Calculated properties

Task: estimate the r2SCAN result for Ba<sub>2</sub>PuO<sub>3</sub>N [Immm, orthorhombic].
Answer: unit cell volume 253.1 Å³ and number of formula units Z 2

Task: estimate the MS1 result for Ba<sub>3</sub>As<sub>2</sub>S<sub>8</sub> [P-3m1, trigonal].
Answer: cell volume 362.0 Å³, number of atoms in the cell 13 and volume per atom 27.84 Å³

Q: What does r2SCAN+rVV10 give for Mg<sub>5</sub>SiP<sub>2</sub> [Cc, monoclinic]?
A: The cell volume V is 1380 Å³ and the number of atoms in the cell is 64.

Q: What does r2SCAN give for manganese metagermanate (MnGeO<sub>3</sub>) [Im-3, cubic]?
A: The unit cell volume (Z = 8) is 391.6 Å³.

Q: What does r2SCAN give for Nb<sub>10</sub>Ga<sub>6</sub>C [P-31m, trigonal]?
A: The unit-cell volume is 273.7 Å³ and the number of atoms in the cell is 17.

Task: estimate the GFN1-xTB (tight binding) result for TiMo<sub>3</sub>S<sub>8</sub> [P-6m2, hexagonal] (remark: doubtful: it relaxed to a cell whose proportions differ from the given one's by over 8%).
Answer: volume of the conventional unit cell (12 atoms) 213.5 Å³

Q: What does PBE give for CrVO4-type indium orthovanadate?
A: The unit cell volume is 339.4 Å³ and the number of atoms in the cell is 24.

Task: estimate the PBEsol result for V<sub>3</sub>Au [Cmmm, orthorhombic].
Answer: conventional cell volume (Z = 2) 112.0 Å³

Task: estimate the PBEsol result for YAuGe [Cmcm, orthorhombic].
Answer: volume of the conventional unit cell 248.3 Å³ and number of formula units Z 4

Q: What does optB86b-vdW give for ScHfZr3 [Cm]?
A: The unit cell volume (Z = 2) is 224.6 Å³ and the volume per atom is 22.46 Å³.

Task: estimate the r2SCAN+rVV10 result for VMoPt<sub>4</sub> [Pmmm, orthorhombic].
Answer: unit cell volume (6 atoms) 87.76 Å³

Task: estimate the PET-OMATPES (a learned potential that was trained on r2SCAN), at its own relaxed structure and not DFT's result for tetragonal potassium acid fluoride.
Answer: conventional cell volume 210.9 Å³ and number of atoms in the cell 16

Q: What does MACE-MPA-0 (machine-learned potential) give for YAuS<sub>2</sub>O<sub>8</sub> [Amm2, orthorhombic]?
A: The unit cell volume is 365.9 Å³ and the number of formula units Z is 2.

Task: estimate the r2SCAN result for LiSc<sub>3</sub>Ga<sub>2</sub>H<sub>4</sub> [P4/mmm, tetragonal].
Answer: conventional cell volume 121.8 Å³, number of formula units Z 1 and volume per atom 12.18 Å³

Task: estimate the r2SCAN result for Cr<sub>2</sub>Ir<sub>5</sub>Au [I4/mmm, tetragonal].
Answer: volume of the unit cell (16 atoms) 227.6 Å³

Q: What does vdW-DF2 give for NiBr<sub>3</sub> [R-3c, rhombohedral]?
A: The conventional cell volume (hexagonal axes, 24 atoms) is 623.8 Å³.